Within DFT-r2SCAN, the Ta-Nb-W-Ir compound Ta$_{4}$Nb$_{3}$WIr$_{2}$ [Amm2, no. 38] is found to have a conventional cell volume of 339.2 Å³ and a number of formula units Z of 2.